First-principles data

compound	space group	functional	result
CdMnS2	Cm	GGA-PBEsol	volume of the conventional unit cell (24 atoms) 547.4 Å³; volume per atom 22.81 Å³
Mg4Sn3	Immm	r2SCAN meta-GGA	volume of the conventional unit cell (Z = 2) 325.6 Å³
Sc2Mo6O21	R-3	r2SCAN meta-GGA	volume of the conventional unit cell (hexagonal axes) 1404 Å³; number of formula units Z 3; volume per atom 16.14 Å³
Li4SnO4	C2/m	r2SCAN meta-GGA	volume of the conventional unit cell (18 atoms) 187.0 Å³; volume per atom 10.39 Å³
WMo3Se4S4	P3m1	r2SCAN+rVV10	volume of the conventional unit cell (12 atoms) 231.8 Å³
Fe5Sn	F-43m	r2SCAN meta-GGA	volume of the conventional unit cell 319.7 Å³; number of atoms in the cell 24
PdS	P63/mmc	GGA-PBEsol	volume of the conventional unit cell (Z = 2) 63.18 Å³
Ni6V2O11	R-3	r2SCAN+U	volume of the conventional unit cell (hexagonal axes, 57 atoms) 672.0 Å³; volume per atom 11.79 Å³
Pt5SnSi	P4/mmm	SevenNet-0 (machine-learned potential)	volume of the conventional unit cell 115.0 Å³; number of formula units Z 1
ordered WS1.5Se0.5	Pmn2_1	GFN1-xTB (tight binding)	volume of the conventional unit cell (12 atoms) 209.7 Å³
CoRhZnB	P2_1	r2SCAN meta-GGA	volume of the conventional unit cell (8 atoms) 87.39 Å³; volume per atom 10.92 Å³
AlGeSe	R-3m	rev-vdW-DF2	volume of the conventional unit cell (hexagonal axes) 442.5 Å³; number of atoms in the cell 18